Calculated properties

r²SCAN+rVV10 shifted to the HSE06 gap predicts that K2MgZr2Se6 (C2/m) has a calculated onset above band gap of 0.59 eV, an onset of direct absorption at 10 per μm of 2.57 eV, a direct absorption at 589 nm of 0.00 per μm and an efficiency of an ideal solar cell 0.5 μm thick by direct absorption of 9.8 %.

r²SCAN+U shifted to the HSE06 gap gives monoclinic UCaNa<sub>2</sub>O<sub>4</sub> (P2/m, no. 10) a calculated onset above band gap of 0.06 eV, an onset of direct absorption at 10 per μm of 3.00 eV, a direct absorption at 589 nm of 0.00 per μm and an efficiency of an ideal solar cell 0.5 μm thick by direct absorption of 8.3 %.

r²SCAN shifted to the HSE06 gap gives monoclinic Cu<sub>2</sub>TlO<sub>4</sub> (C2/c, no. 15) a calculated onset above band gap of 0.20 eV, an onset of direct absorption at 10 per μm of 1.82 eV, a direct absorption at 589 nm of 35 per μm and an efficiency of an ideal solar cell 0.5 μm thick by direct absorption of 22.7 %.

r²SCAN shifted to the HSE06 gap predicts that orthorhombic NiBa<sub>2</sub>H<sub>6</sub> (Cmce, no. 64) has a calculated onset above band gap of 0.01 eV, an onset of direct absorption at 10 per μm of 2.75 eV, a direct absorption at 589 nm of 0.00 per μm and an efficiency of an ideal solar cell 0.5 μm thick by direct absorption of 8.8 %.

r²SCAN shifted to the HSE06 gap predicts that Na3Y3TeS8 (R-3m) has a calculated onset above band gap of 0.20 eV, an onset of direct absorption at 10 per μm of 2.73 eV, a direct absorption at 589 nm of 0.00 per μm and an efficiency of an ideal solar cell 0.5 μm thick by direct absorption of 8.8 %.

r²SCAN shifted to the HSE06 gap with spin–orbit coupling predicts that monoclinic Pb<sub>2</sub>AgBr<sub>5</sub> (C2/c, no. 15) has a calculated onset above band gap of 0.20 eV, an onset of direct absorption at 10 per μm of 3.49 eV, a direct absorption at 589 nm of 0.00 per μm and an efficiency of an ideal solar cell 0.5 μm thick by direct absorption of 10.1 %.

r²SCAN shifted to the HSE06 gap with spin–orbit coupling predicts that monoclinic AuMgLaTe<sub>3</sub> (P2<sub>1</sub>/m, no. 11) has a calculated onset above band gap of 0.08 eV, an onset of direct absorption at 10 per μm of 2.02 eV, a direct absorption at 589 nm of 13 per μm and an efficiency of an ideal solar cell 0.5 μm thick by direct absorption of 8.2 %.

r²SCAN+rVV10 shifted to the HSE06 gap predicts that PaCaRb2Se4 (P2/m) has a calculated onset above band gap of 0.26 eV, an onset of direct absorption at 10 per μm of 4.44 eV, a direct absorption at 589 nm of 0.00 per μm and an efficiency of an ideal solar cell 0.5 μm thick by direct absorption of 8.8 %.